Compound & Symmetry & Method & Result & experiment \\
\hline
O6Rb2SnTe & No. 163 & r²SCAN & D_calc 5.07 g/cm^3; E_compound − E_competing phases -18 meV/atom; cohesive energy 4.05 eV/atom & - \\
K2PdS2 (potassium palladium sulfide) & No. 71 & r²SCAN+rVV10 & D_calc 3.49 g/cm^3; cohesive energy 3.57 eV/atom & - \\
TiSi2 & I4/mmm & r²SCAN & D_calc 4.09 g/cm^3; E_compound − E_competing phases 230 meV/atom; cohesive energy 4.99 eV/atom; DOS at the Fermi level 0.50 per eV per atom & TiSi2 (Fddd): density 4 g/cm³ (300 K) \\
Na2Ni3S4 (sodium nickel sulfide) & No. 69 & r²SCAN & D_calc 3.58 g/cm^3; cohesive energy 3.85 eV/atom & - \\